triclinic C₉H₆FNO₃S in P1̄, #2 by r2SCAN+rVV10 -> B/G 2.41, longitudinal wave velocity 3.51 km s⁻¹, S-wave velocity VS 1.81 km s⁻¹, average speed of sound 2.03 km s⁻¹, Debye characteristic temperature 278 K, minimum phonon thermal conductivity 0.84 W/mK
orthorhombic Sn₄IrRuMg₂ in Amm2, #38 by r2SCAN meta-GGA (remark: metallic, and in good metals electrons carry most of the heat) -> B/G 2.38, longitudinal wave velocity 4.36 km s⁻¹, S-wave velocity VS 2.26 km s⁻¹, average speed of sound 2.53 km s⁻¹, Debye characteristic temperature 276 K, minimum phonon thermal conductivity 0.66 W/mK
tetragonal SnPt₅Mg in P4/mmm, #123 by r2SCAN meta-GGA (remark: metallic, and in good metals electrons carry most of the heat) -> B/G 2.57, longitudinal wave velocity 4.23 km s⁻¹, S-wave velocity VS 2.14 km s⁻¹, average speed of sound 2.40 km s⁻¹, Debye characteristic temperature 278 K, minimum phonon thermal conductivity 0.72 W/mK
trigonal Bi₄Y₂S₉ in P3̄c1, #165 by r2SCAN+rVV10 -> B/G 3.33, longitudinal wave velocity 4.22 km s⁻¹, S-wave velocity VS 1.95 km s⁻¹, average speed of sound 2.20 km s⁻¹, Debye characteristic temperature 220 K, minimum phonon thermal conductivity 0.51 W/mK
monoclinic Zn₃BaGe₂ in C2/m, #12 by r2SCAN meta-GGA (remark: metallic, and in good metals electrons carry most of the heat) -> B/G 2.36, longitudinal wave velocity 3.74 km s⁻¹, S-wave velocity VS 1.94 km s⁻¹, average speed of sound 2.18 km s⁻¹, Debye characteristic temperature 235 K, minimum phonon thermal conductivity 0.56 W/mK
monoclinic PtAgTe₄ in P2/m, #10 by r2SCAN+rVV10 (remark: metallic, and in good metals electrons carry most of the heat) -> B/G 1.82, longitudinal wave velocity 3.17 km s⁻¹, S-wave velocity VS 1.79 km s⁻¹, average speed of sound 1.99 km s⁻¹, Debye characteristic temperature 200 K, minimum phonon thermal conductivity 0.43 W/mK
Sc2Zn3Al3 in Amm2 by r2SCAN meta-GGA (remark: metallic, and in good metals electrons carry most of the heat) -> B/G 2.03, longitudinal wave velocity 5.64 km s⁻¹, S-wave velocity VS 3.07 km s⁻¹, average speed of sound 3.43 km s⁻¹, Debye characteristic temperature 400 K, minimum phonon thermal conductivity 1.0 W/mK
Sc3Mg2 in P4/mmm by r2SCAN meta-GGA (remark: metallic, and in good metals electrons carry most of the heat) -> B/G 1.92, longitudinal wave velocity 5.90 km s⁻¹, S-wave velocity VS 3.27 km s⁻¹, average speed of sound 3.65 km s⁻¹, Debye characteristic temperature 378 K, minimum phonon thermal conductivity 0.84 W/mK
orthorhombic VFeMg₆O₈ in Cmmm, #65 by r2SCAN+U -> B/G 1.66, longitudinal wave velocity 8.64 km s⁻¹, S-wave velocity VS 5.00 km s⁻¹, average speed of sound 5.55 km s⁻¹, Debye characteristic temperature 778 K, minimum phonon thermal conductivity 2.3 W/mK
monoclinic Bi₂La₂O₇ in P2₁, #4 by r2SCAN meta-GGA -> B/G 2.87, longitudinal wave velocity 4.47 km s⁻¹, S-wave velocity VS 2.18 km s⁻¹, average speed of sound 2.45 km s⁻¹, Debye characteristic temperature 291 K, minimum phonon thermal conductivity 0.78 W/mK
C20H14O10Zn in P-1 by r2SCAN+rVV10 -> B/G 2.18, longitudinal wave velocity 4.34 km s⁻¹, S-wave velocity VS 2.32 km s⁻¹, average speed of sound 2.59 km s⁻¹, Debye characteristic temperature 368 K, minimum phonon thermal conductivity 1.1 W/mK
cubic Ga₄Pd₁₃Y₆ in Im3̄m, #229 by r2SCAN meta-GGA (remark: metallic, and in good metals electrons carry most of the heat) -> B/G 2.76, longitudinal wave velocity 4.65 km s⁻¹, S-wave velocity VS 2.30 km s⁻¹, average speed of sound 2.58 km s⁻¹, Debye characteristic temperature 290 K, minimum phonon thermal conductivity 0.73 W/mK
LaRh2Si in Cmcm by r2SCAN meta-GGA (remark: metallic, and in good metals electrons carry most of the heat) -> B/G 2.77, longitudinal wave velocity 5.01 km s⁻¹, S-wave velocity VS 2.47 km s⁻¹, average speed of sound 2.77 km s⁻¹, Debye characteristic temperature 310 K, minimum phonon thermal conductivity 0.78 W/mK
triclinic C₁₃H₁₁N₃O in P1̄, #2 by r2SCAN+rVV10 -> B/G 2.27, longitudinal wave velocity 3.86 km s⁻¹, S-wave velocity VS 2.04 km s⁻¹, average speed of sound 2.28 km s⁻¹, Debye characteristic temperature 322 K, minimum phonon thermal conductivity 1.0 W/mK
MnRh3Zn2 in Cmmm by r2SCAN meta-GGA (remark: metallic, and in good metals electrons carry most of the heat) -> B/G 2.20, longitudinal wave velocity 5.46 km s⁻¹, S-wave velocity VS 2.90 km s⁻¹, average speed of sound 3.24 km s⁻¹, Debye characteristic temperature 406 K, minimum phonon thermal conductivity 1.1 W/mK
monoclinic C₁₅H₁₂Br₂O in Cc, #9 by r2SCAN+rVV10 -> B/G 2.85, longitudinal wave velocity 3.02 km s⁻¹, S-wave velocity VS 1.47 km s⁻¹, average speed of sound 1.66 km s⁻¹, Debye characteristic temperature 221 K, minimum phonon thermal conductivity 0.67 W/mK
tetragonal Ga₄Au₃PdSr₂ in P4̄m2, #115 by r2SCAN meta-GGA (remark: metallic, and in good metals electrons carry most of the heat) -> B/G 3.44, longitudinal wave velocity 3.47 km s⁻¹, S-wave velocity VS 1.59 km s⁻¹, average speed of sound 1.79 km s⁻¹, Debye characteristic temperature 193 K, minimum phonon thermal conductivity 0.49 W/mK
BaCr2Se4 in Pmmn by r2SCAN+rVV10 -> B/G 2.05, longitudinal wave velocity 4.12 km s⁻¹, S-wave velocity VS 2.24 km s⁻¹, average speed of sound 2.50 km s⁻¹, Debye characteristic temperature 252 K, minimum phonon thermal conductivity 0.55 W/mK
LaCr3(BO3)4 in R32 by r2SCAN+U -> B/G 2.62, longitudinal wave velocity 7.97 km s⁻¹, S-wave velocity VS 4.01 km s⁻¹, average speed of sound 4.50 km s⁻¹, Debye characteristic temperature 621 K, minimum phonon thermal conductivity 1.9 W/mK
Y8Zn2In in C2/m by r2SCAN meta-GGA (remark: metallic, and in good metals electrons carry most of the heat) -> B/G 1.68, longitudinal wave velocity 4.12 km s⁻¹, S-wave velocity VS 2.37 km s⁻¹, average speed of sound 2.63 km s⁻¹, Debye characteristic temperature 258 K, minimum phonon thermal conductivity 0.54 W/mK
monoclinic FeCuAgF₆ in C2/c, #15 by r2SCAN+U -> B/G 3.08, longitudinal wave velocity 3.88 km s⁻¹, S-wave velocity VS 1.85 km s⁻¹, average speed of sound 2.08 km s⁻¹, Debye characteristic temperature 258 K, minimum phonon thermal conductivity 0.73 W/mK
rhombohedral CuRu₂Sc₄ in R3̄m, #166 by r2SCAN meta-GGA (remark: metallic, and in good metals electrons carry most of the heat) -> B/G 3.27, longitudinal wave velocity 5.14 km s⁻¹, S-wave velocity VS 2.40 km s⁻¹, average speed of sound 2.70 km s⁻¹, Debye characteristic temperature 304 K, minimum phonon thermal conductivity 0.79 W/mK
Sc4NiSi8 in Pmm2 by r2SCAN meta-GGA (remark: metallic, and in good metals electrons carry most of the heat) -> B/G 1.28, longitudinal wave velocity 7.44 km s⁻¹, S-wave velocity VS 4.60 km s⁻¹, average speed of sound 5.08 km s⁻¹, Debye characteristic temperature 597 K, minimum phonon thermal conductivity 1.4 W/mK
WNiPt6 in I4/mmm by r2SCAN meta-GGA (remark: metallic, and in good metals electrons carry most of the heat) -> B/G 3.21, longitudinal wave velocity 4.40 km s⁻¹, S-wave velocity VS 2.06 km s⁻¹, average speed of sound 2.32 km s⁻¹, Debye characteristic temperature 282 K, minimum phonon thermal conductivity 0.79 W/mK